According to r2SCAN, ScPt<sub>2</sub>Zn<sub>2</sub>Ga<sub>2</sub> [R-3m] has an electrical resistivity at 300 K of 16.7 μΩ·cm. According to r2SCAN, NbTiB4 [P6/mmm] (on the lattice of ZrTiB4) has an electrical resistivity at 300 K of 8.3 μΩ·cm. According to r2SCAN, TaW<sub>3</sub>CN<sub>3</sub> [Pmm2] has an electrical resistivity at 300 K of 28.7 μΩ·cm. According to r2SCAN, Ti<sub>3</sub>Ru<sub>2</sub>In<sub>3</sub> [P-62m] has an electrical resistivity at 300 K of 76.6 μΩ·cm. At the r2SCAN level, Y<sub>3</sub>Mg<sub>3</sub>Pt<sub>2</sub>Cu [P-62m] shows an electrical resistivity at 300 K of 36.0 μΩ·cm. At the PBEsol level, CdY4Zn2Al [R-3m] shows an electrical resistivity at 300 K of 64.0 μΩ·cm. At the PBEsol level, HfNbN<sub>2</sub> [P6<sub>3</sub>/mmc] (using the HfZrN<sub>2</sub> cell parameters) (remark: doubtful) shows an electrical resistivity at 300 K of 129.3 μΩ·cm. According to PBEsol, Ti<sub>2</sub>NbC<sub>2</sub> [C2/c] has an electrical resistivity at 300 K of 24.4 μΩ·cm. According to r2SCAN, RuNiCu [I4mm] has an electrical resistivity at 300 K of 19.0 μΩ·cm. At the r2SCAN level, Zr<sub>2</sub>SnN [P6<sub>3</sub>/mmc] shows an electrical resistivity at 300 K of 20.3 μΩ·cm. According to PBEsol, Y<sub>3</sub>ScPt<sub>4</sub> [P4/mmm] has an electrical resistivity at 300 K of 15.0 μΩ·cm. According to r2SCAN, Zr<sub>2</sub>CN [R-3m] has an electrical resistivity at 300 K of 13.0 μΩ·cm. At the PBEsol level, Hf<sub>2</sub>LiGa [Fm-3m] shows an electrical resistivity at 300 K of 26.3 μΩ·cm. According to PBEsol, Ag<sub>5</sub>In [R32] has an electrical resistivity at 300 K of 4.7 μΩ·cm. At the r2SCAN level, TiRu<sub>3</sub>B [Pm-3m] shows an electrical resistivity at 300 K of 16.7 μΩ·cm. According to r2SCAN, La<sub>3</sub>Ni<sub>4</sub>Si<sub>4</sub> [Immm] has an electrical resistivity at 300 K of 70.0 μΩ·cm.